Calculated properties

crystal & symmetry & method & reflectance (450 nm) [%] & reflectance (550 nm) [%] & reflectance (633 nm) [%] & reflectance (650 nm) [%] \\
\hline
MoAuAl2 & P4/mmm & DFT (r2SCAN) & 42 & 46 & 48 & 48 \\
Ba$_2$In$_3$Ge & Pmm2 & DFT (r2SCAN) & 46 & 42 & 49 & 49 \\
Mg$_3$PdAu$_2$Ga$_3$ & P-62m & DFT (r2SCAN) & 62 & 54 & 72 & 74 \\
La2Pt5Ge & Cm & DFT (r2SCAN) & 47 & 50 & 53 & 53 \\
Hf2ZrSn & Cmcm & DFT (r2SCAN) & 50 & 50 & 52 & 52 \\
NbPdCu & I4mm & DFT (r2SCAN) & 52 & 60 & 68 & 68 \\
Ca4MgPt & F-43m & DFT (r2SCAN) & 55 & 67 & 70 & 71 \\
Ta$_2$Rh$_5$Ge & Pbam & DFT (r2SCAN) & 53 & 53 & 51 & 50 \\
ZrNiAs & Pnma & DFT (r2SCAN) & 47 & 48 & 49 & 50 \\
Ag3HfS4 & P-43m & r2SCAN+rVV10 & 17 & 14 & 9 & 9 \\
GdIn & Pmmm & DFT (r2SCAN) & 51 & 52 & 51 & 50 \\
TiRuRh$_6$ & P4/mmm & DFT (r2SCAN) & 73 & 74 & 74 & 73 \\